First-principles data

tausonite (strontium titanate) by rigid-ion Morse (force field) → volume of the unit cell 60.36 Å³, number of atoms in the cell 5, volume per atom 12.07 Å³
Rh7Bi4S4 [No. 12] by DFT (r2SCAN) → volume of the unit cell 577.2 Å³, number of formula units Z 2, volume per atom 19.24 Å³
LaRuSi3 [No. 107] by DFT (PBEsol) → volume of the unit cell 177.0 Å³, number of atoms in the cell 10, volume per atom 17.70 Å³
B3 magnesium sulfide by DFT (LDA) → volume of the unit cell (8 atoms) 175.2 Å³, volume per atom 21.90 Å³